orthorhombic Mn$_3$Cu$_5$ intermetallic (space group Cmmm), double counting: fixed, bands: r2scan, kelvin: 600; r2SCAN+DMFT at 600 K with a fixed double counting, paramagnetic, with an assumed rate for phonons; DMFT resistivity at 600 K 120 uOhm cm; S (DMFT, 600 K) 6.8 μV/K
La3CuGe3 (space group Imm2); r2SCAN; ρ 6.61 g/cm^3; E$_{compound}$ − E$_{competing}$ phases 48 meV per atom; energy of cohesion 4.73 eV/atom; Fermi-level density of states 0.46 per eV per atom
chalcopyrite InAgTe$_2$, electron carriers; r2SCAN + spin-orbit coupling (remark: The undoped crystal's own electrons and holes change the coefficient by 10 μV/K or more up to 10¹⁸ per cm³ at 900 K, and the second set's often at heavier doping and lower temperature too. Those values hang on the gap, and on giving electrons and holes the same relaxation time. r2SCAN usually makes a gap too narrow. HSE06 gives these bands a gap of 0.79 eV); Seebeck coefficient (1e+18 cm⁻³ doping, 300 K) -153 μV/K; Seebeck coefficient (1e+19 cm⁻³ doping, 300 K) -51 μV/K
β-In$_2$CdSe$_4$ (space group I$\bar{4}$); r2SCAN+rVV10; per-atom electron population of the occupied Cd(4d) states 10; centroid of the occupied Cd 4d PDOS (E$_{VBM}$ = 0) -7.81 eV; per-atom electron population of the occupied In(5s) states 1.0; centroid of the occupied In 5s PDOS (E$_{VBM}$ = 0) -5.76 eV; per-atom electron population of the occupied In(5p) states 1.6; per-atom electron population of the occupied Se(4p) states 4.7
Y3Ru2Si4 (space group C2/m); r2SCAN; unscreened plasma energy of the conduction electrons 2.96 eV; smallest eigenvalue of the unscreened plasma frequency tensor 2.23 eV; lowest plasmon energy 16.93 eV; total solar absorptance of an opaque surface 49 %; daylight transmittance of a 10 nm film 31 %; hyperbolic bandwidth 0.00 eV
triclinic In$_2$ZnSe$_2$S$_2$ (space group P1), S monovacancy, position 1a, x/a = 0.62, y/b = 0.09, z/c = 0.75; HSE06; (+2/0) defect level above the top of the valence band 0.71 eV; (+2/0) defect level below the bottom of the conduction band 1.48 eV
orthorhombic VCrGaN (vanadium chromium gallium nitride) (space group Pnma), double counting: following, bands: r2scan, kelvin: 600; r2SCAN+DMFT at 600 K, paramagnetic; DMFT gap in the paramagnetic phase 0.0 eV; local magnetic moment at long times in dynamical mean-field theory 1.50 μB; DMFT instantaneous local magnetic moment 2.45 μB
amorphous Ta$_{0.8}$Al$_{0.12}$Nb$_{0.08}$O$_x$; r2SCAN+rVV10 (remark: a learned potential made the glass); mean Born effective charge of aluminum 3.43 e; mean Born effective charge of niobium 5.53 e; mean Born effective charge of oxygen -2.42 e; mean Born effective charge of tantalum 6.07 e
scheelite-type MoSrO$_4$, Ag-for-Sr substitution, substitution level 1/4; PBEsol; substitutional energy 8.60 eV
trigonal Y$_2$AuGa$_3$ intermetallic (space group P3m1); r2SCAN; bulk modulus K 86 GPa
Zn2Ni11O13 (space group Immm), (011) surface, ending in half a plane of Zn over O, Ni, O, Ni, O, Ni, O and Zn, from the bulk band edges; r2SCAN+U; E$_{vac}$ − E$_{CBM}$ 2.17 eV
orthorhombic RbGaCl$_4$ (rubidium gallium chloride) (space group Pnma), electron carriers; r2SCAN + spin-orbit coupling; Seebeck coefficient (1e+18 cm⁻³ doping, 300 K) -430 μV/K; Seebeck coefficient (1e+19 cm⁻³ doping, 300 K) -238 μV/K; Seebeck coefficient (1e+20 cm⁻³ doping, 300 K) -87 μV/K; Seebeck coefficient (1e+21 cm⁻³ doping, 300 K) -35 μV/K